r2SCAN+rVV10 gives Ga₂TeSeS (Cc, no. 9) (at 300 K) a frequency below which heat is carried in 100 nm grains (50%) of 45 cm-1 and a frequency below which heat is carried in 100 nm grains (90%) of 87 cm-1.
HSE06 gives the (010) surface of Al₇BN₈ (Cm, no. 8) (N-terminated, with Al₄N₂ beneath, from the bulk band edges) a surface electron affinity of 1.05 eV.
HSE06 with spin–orbit coupling gives electrons in Ca2GeO4 (Fddd) a highest power factor over relaxation time (300 K) of 2.7 ×10¹⁰ W/(m K² s), a highest power factor over relaxation time (600 K) of 7.5 ×10¹⁰ W/(m K² s) and a highest power factor over relaxation time (900 K) of 14 ×10¹⁰ W/(m K² s).
r2SCAN gives Eu₂BrClF₂ (P4mm, no. 99) a magnetisation of 1.32 T.
r2SCAN predicts that ZnV₂Ti₂ (I4/mmm, no. 139) has a wavelength (dip in reflectance) of 420 nm and a reflectance (dip in reflectance) of 51 %.
r2SCAN+rVV10 with HSE06 band edges gives a BaNb₄O₆ (001)/InSe (0001) (P6₃/mmc) stack (remark: this method failed a lab check: a barrier's change between two metals on one substrate) an electron barrier of -0.61 eV and a hole barrier of 1.73 eV.
r2SCAN predicts that Y₁₃La₃O₂₄ (C2, no. 5) has an energy above hull of 17 meV/atom, a cohesive energy of 7.16 eV/atom and a density of 5.22 g/cm³.
r2SCAN+rVV10 shifted to the HSE06 gap gives CuLi₃I₄ (I4̄2m, no. 121) an onset of direct absorption at 1 per μm of 4.44 eV, a calculated onset above band gap of 0.04 eV, an onset of direct absorption at 10 per μm of 5.04 eV, a direct absorption at 589 nm of 0.00 per μm and an efficiency of an ideal solar cell 0.5 μm thick by direct absorption of 0.0 %.
r2SCAN gives Ga₆Y₅ (Cmmm, no. 65) an elastic constant (C11) of 151 GPa, an elastic constant (C12) of 34.3 GPa, an elastic constant (C13) of 47.3 GPa, an elastic constant (C22) of 158 GPa, an elastic constant (C23) of 44.4 GPa and an elastic constant (C33) of 112 GPa.
r2SCAN+rVV10 with HSE06 band edges predicts that hexagonal BN (0001) grown on CaMg₂Sb₂ (0001), lattice match 2 has a valence offset (film less substrate) of -3.79 eV and a conduction offset (film less substrate) of 0.557 eV.
r2SCAN+rVV10 predicts that a neutral B interstitial defect in Ni₃Pt₃Fe₂ (Pmmm, no. 47) (32-atom cell, from the pure elements) (remark: doubtful: it includes the strain energy of another functional's geometry) has a formation energy of 0.86 eV.
r2SCAN predicts that MnFePd4Ga2 (P4/mmm) has a colour CIELAB (L*) of 74, a colour CIELAB (a*) of 5, a colour CIELAB (b*) of 6 and a colour CIELAB (C*) of 7.
rMS-RPBEl predicts that Y2TeO6 (I-42m) (remark: doubtful) has a hole mass (harmonic mean over directions) of 1.805 m_e.
r2SCAN+rVV10 predicts that ZnSe (110) with an AgCl (100) overlayer has a work of separation of 0.619 J/m², a shortest distance across of 2.41 Å and an interface dipole of -0.586 eV.
HSE06 gives VInMgS₄ (Imma, no. 74) a calculated least direct gap of 1.75 eV.
N12 predicts that ScOI (C2/m, no. 12) has a calculated band gap of 1.83 eV.